Simulation summary

* In2Si2O7 (Fd-3m): HSE06 calculated band gap 3.71 eV
* TiTaMg2 (P4/mmm): HSE06 calculated band gap 0.00 eV